DFT results

formula, space group, case, theory, remark, mean atomic volume [Å^3/atom]
PSe2, C2, -, vdW-DF-cx, doubtful: it relaxed to a cell whose proportions differ from the given one's by over 8%, 23.9
MnIrSi, "Pnma, #62", -, DFT-r2SCAN, -, 14.2
Cd5OS4, "I-4m2, #119", -, DFT-r2SCAN, -, 23.3
scheelite SrWO4, I41/a, -, PET-OMat-S (machine-learned potential), -, 15.3
Mn2CoZn, "P4mm, #99", -, PET-OMat-S (machine-learned potential), -, 12.3
Gd0.25Lu0.75TaO4, "P2/c, #13", randomly mixed alloy, DFT-r2SCAN, -, 12.1
TaOs2In, Fm-3m, -, AM05, -, 15.9
AgCu2Al4, "Fmm2, #42", -, HSE12s, -, 15.1
TlVW2O8, "P-3m1, #164", -, r2SCAN+U, -, 17.4
Zn2AlNO2, Cmc21, -, DFT (LDA), -, 10.9
Ag2SnBiTe4, "P2/m, #10", -, DFT-PBEsol, -, 27.4
CeIrIn, "P-62m, #189", -, DFT-r2SCAN, -, 21.9